TmNiGa4 (No. 63) / DFT-r2SCAN / interband contribution to ε2 at 0.5 eV 68 / interband contribution to ε2 at 0.75 eV 55 / interband contribution to ε2 at 1 eV 38 / interband contribution to ε2 at 1.25 eV 33 / interband contribution to ε2 at 1.5 eV 33 / interband contribution to ε2 at 2 eV 28
Rb2PO3F (Pnma), holes / r²SCAN with spin–orbit coupling (remark: The holes are so heavy that they may hop rather than move in bands, which the calculation assumes) / absolute Seebeck coefficient S(T = 600 K) at doping level N = 1e+18 cm⁻³ 773 uV/K / absolute Seebeck coefficient S(T = 600 K) at doping level N = 1e+19 cm⁻³ 574 uV/K / absolute Seebeck coefficient S(T = 600 K) at doping level N = 1e+20 cm⁻³ 376 uV/K / absolute Seebeck coefficient S(T = 600 K) at doping level N = 1e+21 cm⁻³ 176 uV/K
RhPd3Pt2 (No. 123) / DFT-r2SCAN / absorptive part ε2 of the interband dielectric function averaged from 800 to 2500 nm 60
LiCr2TaO6 (No. 146) / DFT-HSE06 / theoretical smallest direct band-gap energy Eg,dir 4.44 eV / theoretical band-gap energy (incl. SOC) 4.35 eV